Simulation summary

According to r²SCAN, F6HHgRb (P-1) has a distance between the nearest hydrogen and fluorine atoms of 1.14 angstrom, a distance between the nearest mercury and fluorine atoms of 1.92 angstrom and a distance between the nearest rubidium and fluorine atoms of 2.92 angstrom.

At the r²SCAN+rVV10 level, K4RhSbCl12 (P4/mmm) shows a distance between the nearest rhodium and chlorine atoms of 2.35 angstrom, a distance between the nearest antimony and chlorine atoms of 2.38 angstrom and a distance between the nearest potassium and chlorine atoms of 3.22 angstrom.

According to r²SCAN+rVV10, As3Ba2Mg2 (C2/m) has a smallest arsenic–arsenic separation d_min of 2.51 angstrom, a distance between the nearest magnesium and arsenic atoms of 2.61 angstrom and a distance between the nearest barium and arsenic atoms of 3.29 angstrom.

At the r²SCAN level, B3CsF12Pb (Cm) shows a distance between the nearest boron and fluorine atoms of 1.36 angstrom, a distance between the nearest lead and fluorine atoms of 2.52 angstrom and a distance between the nearest cesium and fluorine atoms of 3.04 angstrom.

According to r²SCAN, AgAu2InMg2Y3 (Amm2) has a distance between the nearest magnesium and silver atoms of 2.75 angstrom, a distance between the nearest silver and indium atoms of 2.84 angstrom, a distance between the nearest magnesium and gold atoms of 2.91 angstrom and a distance between the nearest yttrium and gold atoms of 3.03 angstrom.

At the r²SCAN level, CuGd2Ni2 (Immm) shows a distance between the nearest nickel and copper atoms of 2.49 angstrom and a distance between the nearest gadolinium and nickel atoms of 2.81 angstrom.

According to r²SCAN+U, AcFeHfO5 (C2/c) has a distance between the nearest iron and oxygen atoms of 1.88 angstrom, a distance between the nearest hafnium and oxygen atoms of 2.02 angstrom and a distance between the nearest actinium and oxygen atoms of 2.45 angstrom.

According to r²SCAN, C2CuSSc4 (P-6m2) has a distance between the nearest scandium and carbon atoms of 2.30 angstrom, a distance between the nearest scandium and sulfur atoms of 2.64 angstrom and a distance between the nearest scandium and copper atoms of 2.79 angstrom.

At the r²SCAN level, HfRu2V (Fm-3m) shows a distance between the nearest hafnium and ruthenium atoms of 2.70 angstrom and a distance between the nearest vanadium and ruthenium atoms of 2.70 angstrom.

At the r²SCAN+U level, Cu3V4O12 (Cm) shows a distance between the nearest vanadium and oxygen atoms of 1.74 angstrom and a distance between the nearest copper and oxygen atoms of 1.94 angstrom.

At the r²SCAN level, Hg3Li (P63/mmc) shows a distance between the nearest lithium and mercury atoms of 3.01 angstrom.

At the r²SCAN level, HfN4Na2Np (P2/m) shows a distance between the nearest neptunium and nitrogen atoms of 2.11 angstrom, a distance between the nearest hafnium and nitrogen atoms of 2.19 angstrom and a distance between the nearest sodium and nitrogen atoms of 2.54 angstrom.

At the r²SCAN level, BaC2O6Rb2 (R-3m) shows a distance between the nearest carbon and oxygen atoms of 1.29 angstrom, a distance between the nearest barium and oxygen atoms of 2.65 angstrom and a distance between the nearest rubidium and oxygen atoms of 3.00 angstrom.

According to r²SCAN, Be2CaP2 (P-3m1) has a distance between the nearest beryllium and phosphorus atoms of 2.23 angstrom and a distance between the nearest calcium and phosphorus atoms of 2.86 angstrom.

At the r²SCAN level, AgS2Sc4 (Cmcm) shows a distance between the nearest scandium and sulfur atoms of 2.54 angstrom and a distance between the nearest scandium and silver atoms of 2.81 angstrom.

At the r²SCAN level, As4Hf3Zr (P3m1) shows a distance between the nearest hafnium and arsenic atoms of 2.64 angstrom and a distance between the nearest zirconium and arsenic atoms of 2.67 angstrom.